Sr$_{2}$GeO$_{4}$ (space group I4/mmm) by DFT-r2SCAN => average frequency weighted by the Sr partial VDOS 153 cm⁻¹, average frequency weighted by the Ge partial VDOS 276 cm⁻¹, average frequency weighted by the O partial VDOS 405 cm⁻¹
Ru(TeO3)2 (space group P21/c) by DFT-r2SCAN => average frequency weighted by the Ru partial VDOS 262 cm⁻¹, average frequency weighted by the Te partial VDOS 167 cm⁻¹, average frequency weighted by the O partial VDOS 441 cm⁻¹
YbClF (space group P4/nmm) by DFT-r2SCAN => average frequency weighted by the Yb partial VDOS 92 cm⁻¹, average frequency weighted by the Cl partial VDOS 172 cm⁻¹, average frequency weighted by the F partial VDOS 278 cm⁻¹
3R-TaSe$_{2}$ (space group R3m) by r2SCAN+rVV10 => average frequency weighted by the Se partial VDOS 178 cm⁻¹
NiRhBO$_{5}$ (space group P-1) by r2SCAN+U => ⟨ω$_{ph}$⟩ 466 cm⁻¹, Debye temperature from the mean phonon frequency 894 K, maximum phonon gap 39 cm⁻¹, ZPVE 86.6 meV/atom, constant-volume specific heat (Cv, 298 K) 0.523 J g⁻¹ K⁻¹
EuCuSF (space group P4/nmm) by DFT-r2SCAN => average frequency weighted by the Eu partial VDOS 102 cm⁻¹, average frequency weighted by the Cu partial VDOS 91 cm⁻¹, average frequency weighted by the S partial VDOS 220 cm⁻¹, average frequency weighted by the F partial VDOS 268 cm⁻¹
CsAuF6 (space group R-3) by DFT-r2SCAN => average frequency weighted by the Cs partial VDOS 58 cm⁻¹, average frequency weighted by the Au partial VDOS 189 cm⁻¹, average frequency weighted by the F partial VDOS 310 cm⁻¹
CsTmCoS$_{3}$ (space group Cmcm) by r2SCAN+rVV10 => average frequency weighted by the Cs partial VDOS 61 cm⁻¹, average frequency weighted by the Tm partial VDOS 105 cm⁻¹, average frequency weighted by the Co partial VDOS 177 cm⁻¹, average frequency weighted by the S partial VDOS 241 cm⁻¹
Fe$_{3}$Co (space group P4/mmm) by DFT-r2SCAN => average frequency weighted by the Fe partial VDOS 235 cm⁻¹, average frequency weighted by the Co partial VDOS 229 cm⁻¹
ZrMn$_{6}$Sn$_{6}$ (space group P6/mmm) by DFT-r2SCAN => average frequency weighted by the Zr partial VDOS 122 cm⁻¹, average frequency weighted by the Mn partial VDOS 169 cm⁻¹, average frequency weighted by the Sn partial VDOS 115 cm⁻¹
Ba$_{6}$PtS$_{5}$ (space group C2/m) by r2SCAN+rVV10 => average frequency weighted by the Ba partial VDOS 88 cm⁻¹, average frequency weighted by the Pt partial VDOS 60 cm⁻¹, average frequency weighted by the S partial VDOS 177 cm⁻¹
KNO$_{3}$ phase IV by DFT-r2SCAN => average frequency weighted by the K partial VDOS 117 cm⁻¹, average frequency weighted by the N partial VDOS 934 cm⁻¹, average frequency weighted by the O partial VDOS 448 cm⁻¹
Co$_{2}$O(PO$_{4}$) (space group I4$_{1}$/amd) by r2SCAN+U => average frequency weighted by the Co partial VDOS 227 cm⁻¹, average frequency weighted by the P partial VDOS 635 cm⁻¹, average frequency weighted by the O partial VDOS 475 cm⁻¹
CoGa2S4 (space group I-4) by DFT-r2SCAN => average frequency weighted by the Co partial VDOS 183 cm⁻¹, average frequency weighted by the Ga partial VDOS 182 cm⁻¹, average frequency weighted by the S partial VDOS 268 cm⁻¹
Ga$_{4}$As$_{3}$P (space group P-43m) by DFT-r2SCAN => average frequency weighted by the Ga partial VDOS 177 cm⁻¹, average frequency weighted by the As partial VDOS 191 cm⁻¹, average frequency weighted by the P partial VDOS 306 cm⁻¹
CH$_{2}$N$_{4}$ (space group P1) by r2SCAN+rVV10 => average frequency weighted by the C partial VDOS 892 cm⁻¹, average frequency weighted by the H partial VDOS 1657 cm⁻¹, average frequency weighted by the N partial VDOS 714 cm⁻¹
Sr2La2O5 (space group Cmce) by DFT-r2SCAN => average frequency weighted by the Sr partial VDOS 137 cm⁻¹, average frequency weighted by the La partial VDOS 141 cm⁻¹, average frequency weighted by the O partial VDOS 309 cm⁻¹
PtAlO$_{4}$ (space group I4$_{1}$md) by DFT-r2SCAN => average frequency weighted by the Pt partial VDOS 217 cm⁻¹, average frequency weighted by the Al partial VDOS 384 cm⁻¹, average frequency weighted by the O partial VDOS 524 cm⁻¹
Co$_{2}$(TeO$_{3}$)Cl$_{2}$ (space group P2$_{1}$/m) by r2SCAN+U+rVV10 => average frequency weighted by the Co partial VDOS 190 cm⁻¹, average frequency weighted by the Te partial VDOS 183 cm⁻¹, average frequency weighted by the Cl partial VDOS 169 cm⁻¹, average frequency weighted by the O partial VDOS 438 cm⁻¹
SiTe (space group Cmc2$_{1}$) by r2SCAN+rVV10 => average frequency weighted by the Si partial VDOS 320 cm⁻¹, average frequency weighted by the Te partial VDOS 97 cm⁻¹
SrPdGa$_{3}$ (space group Cmcm) by DFT-r2SCAN => average frequency weighted by the Sr partial VDOS 118 cm⁻¹, average frequency weighted by the Pd partial VDOS 119 cm⁻¹, average frequency weighted by the Ga partial VDOS 140 cm⁻¹
In$_{3}$AlAs$_{4}$ (space group P-43m) by r2SCAN+rVV10 => average frequency weighted by the In partial VDOS 123 cm⁻¹, average frequency weighted by the Al partial VDOS 288 cm⁻¹, average frequency weighted by the As partial VDOS 174 cm⁻¹
Dy$_{3}$BeCrS$_{7}$ (space group P6$_{3}$) by DFT-r2SCAN => average frequency weighted by the Dy partial VDOS 101 cm⁻¹, average frequency weighted by the Be partial VDOS 480 cm⁻¹, average frequency weighted by the Cr partial VDOS 232 cm⁻¹, average frequency weighted by the S partial VDOS 250 cm⁻¹
Cu$_{2}$Ga$_{2}$Te$_{3}$Se (space group C2) by r2SCAN+rVV10 => average frequency weighted by the Cu partial VDOS 128 cm⁻¹, average frequency weighted by the Ga partial VDOS 165 cm⁻¹, average frequency weighted by the Te partial VDOS 122 cm⁻¹, average frequency weighted by the Se partial VDOS 158 cm⁻¹